Sn4PdNi3La2 (space group P-4m2, no. 115) by r2SCAN → ⟨V_Bader⟩(La) 22.6 Å³, ⟨V_Bader⟩(Ni) 17.0 Å³, ⟨V_Bader⟩(Pd) 21.1 Å³, ⟨V_Bader⟩(Sn) 22.9 Å³
AuPtPdMg (space group Pmmm, no. 47) by r2SCAN → enthalpy of formation -0.55 eV per atom